KNaMnH6 (space group P4_2/mmc) was studied in DFT (PBEsol), where its volume of the unit cell equals 227.3 Å³, its number of atoms in the cell equals 18 and its volume per atom equals 12.63 Å³.

Within r²SCAN+D3(BJ), GaN (space group R3m) is found to have a volume of the unit cell (hexagonal axes) of 338.2 Å³ and a number of atoms in the cell of 30.

Hf3W3Mo2N8 (space group Pm) was studied in DFT-LDA, where its volume of the unit cell equals 165.2 Å³, its number of atoms in the cell equals 16 and its volume per atom equals 10.33 Å³.

Sr2ZnPbTe4 (space group P2/m) was studied in PET-OMAD-S (machine-learned potential), where its volume of the unit cell equals 257.9 Å³, its number of formula units Z equals 1 and its volume per atom equals 32.23 Å³.

WNiRu3 (space group Cm) was studied in r2SCAN meta-GGA, where its volume of the unit cell equals 135.0 Å³ and its number of atoms in the cell equals 10.

InCd3 (space group Pm-3m) was studied in r2SCAN meta-GGA, where its volume of the unit cell equals 90.67 Å³ and its number of atoms in the cell equals 4.

Co4PdPt3 (space group I4/mmm) was studied in HSE06 hybrid DFT (remark: doubtful: it relaxed to a cell whose proportions differ from the given one's by over 8%), where its volume of the unit cell (Z = 2) equals 227.3 Å³.

Within r²SCAN+rVV10, CmAsTe (space group I4/mmm) is found to have a volume of the unit cell (12 atoms) of 308.4 Å³ and a volume per atom of 25.70 Å³.

NbRhZn2 (space group Pmmn) was studied in r2SCAN meta-GGA, where its volume of the unit cell equals 119.0 Å³, its number of atoms in the cell equals 8 and its volume per atom equals 14.87 Å³.

Sr4YSc7O16 (space group Pm) was studied in r2SCAN meta-GGA, where its volume of the unit cell equals 357.0 Å³ and its number of formula units Z equals 1.

La2Cd9Bi8 (space group Pm) was studied in r2SCAN meta-GGA, where its volume of the unit cell equals 626.2 Å³ and its number of atoms in the cell equals 19.

Pd2Sn4Sb (space group R-3m) was studied in r2SCAN meta-GGA, where its volume of the unit cell (hexagonal axes, Z = 3) equals 506.9 Å³ and its volume per atom equals 24.14 Å³.